Computed values

Calculations on Li$_{5}$MgNbN$_{4}$ (No. 59) with r2SCAN yield a total spin moment per formula unit of 0.00 μB.
Calculations on Mn$_{3}$Ni$_{4}$ZnO$_{12}$ (No. 204) with r2SCAN (remark: another spin order may be lower) yield a total spin moment per formula unit of 15.0 μB.
With optB88-vdW, we obtain for C$_{20}$H$_{16}$Br$_{4}$FeS$_{8}$Se$_{8}$ (No. 2) (remark: another spin order may be lower) a total spin moment per formula unit of 4.75 μB.
With HSEsol, we obtain for Cs4Be2TeS3 (Pmc21) a total spin moment per formula unit of 0.00 μB.
Calculations on Fe$_{3}$PtCo$_{2}$ (No. 123) with LDA (VWN) (remark: another spin order may be lower) yield a total spin moment per formula unit of 11.96 μB.
With r2SCAN, we obtain for Y$_{2}$ReOs$_{3}$ (No. 194) a total spin moment per formula unit of 0.00 μB.
With r2SCAN+rVV10, we obtain for KNa$_{4}$Cl$_{5}$ (No. 87) a total spin moment per formula unit of 0.00 μB.
With PBE+U, we obtain for manganese monoselenide (MnSe) (No. 119) a total spin moment per formula unit of 0.00 μB.
With r2SCAN, we obtain for HfZrN$_{2}$ (No. 194) a total spin moment per formula unit of 0.00 μB.
With r2SCAN, we obtain for PtAg$_{3}$ (No. 221) a total spin moment per formula unit of 0.00 μB.
With r2SCAN+rVV10, we obtain for Be$_{2}$TeSe (No. 122) a total spin moment per formula unit of 0.00 μB.
With r2SCAN, we obtain for B$_{2}$AsP (No. 26) a total spin moment per formula unit of 0.00 μB.
With optB88-vdW, we obtain for spinel iron thiochromite (No. 227) a total spin moment per formula unit of 2.00 μB.
Calculations on PbAu2F8 (I422) with r2SCAN yield a total spin moment per formula unit of 0.00 μB.
With PBEsol, we obtain for Ta$_{3}$AuSnC$_{2}$ (No. 10) a total spin moment per formula unit of 0.00 μB.
Calculations on InPF$_{6}$ (No. 225) with PBE yield a total spin moment per formula unit of 0.00 μB.
With r2SCAN, we obtain for Ni$_{5}$Ru (No. 65) a total spin moment per formula unit of 5.69 μB.
With r2SCAN+rVV10, we obtain for AcNbO$_{4}$ (No. 62) a total spin moment per formula unit of 0.00 μB.
Calculations on La$_{2}$MnCoPb$_{2}$ (No. 115) with LDA (VWN) (remark: another spin order may be lower) yield a total spin moment per formula unit of 3.95 μB.
Calculations on La$_{2}$ZnZrO$_{6}$ (No. 14) with r2SCAN+rVV10 yield a total spin moment per formula unit of 0.00 μB.
With MN15, we obtain for C$_{14}$H$_{16}$Cu$_{2}$N$_{8}$S$_{4}$ (No. 2) (remark: other calculations of this phase find no net moment) a total spin moment per formula unit of 2.00 μB.
Calculations on Mn$_{4}$FeB$_{2}$P (No. 140) with r2SCAN yield a total spin moment per formula unit of 11.59 μB.
Calculations on Ba$_{2}$BiAlTe$_{3}$Se$_{2}$ (No. 62) with r2SCAN yield a total spin moment per formula unit of 0.00 μB.
Calculations on LiNiSb (No. 166) with r2SCAN yield a total spin moment per formula unit of 0.00 μB.
Calculations on Cu$_{2}$HgSiTe$_{3}$S (No. 8) with r2SCAN+rVV10 yield a total spin moment per formula unit of 0.00 μB.
With r2SCAN+rVV10, we obtain for C$_{8}$P$_{2}$O$_{5}$ (No. 155) a total spin moment per formula unit of 0.00 μB.
With r2SCAN, we obtain for monolithium phosphate (LiH$_{2}$PO$_{4}$) (No. 33) a total spin moment per formula unit of 0.00 μB.
With rMS-RPBEl, we obtain for Mg$_{2}$VO$_{4}$ (No. 12) (remark: another spin order may be lower) a total spin moment per formula unit of 1.00 μB.
With r2SCAN, we obtain for ZrCo2GaAl4 (I4/mmm) (remark: the magnetic order is undecided) a total spin moment per formula unit of 0.44 μB.
Calculations on YAlGeTe (No. 164) with r2SCAN yield a total spin moment per formula unit of 0.00 μB.
Calculations on SrFeO(BO$_{3}$) (No. 62) with r2SCAN+U+rVV10 yield a total spin moment per formula unit of 0.00 μB.
Calculations on K2MoCl4Br2 (C2/m) with r2SCAN (remark: another spin order may be lower) yield a total spin moment per formula unit of 2.00 μB.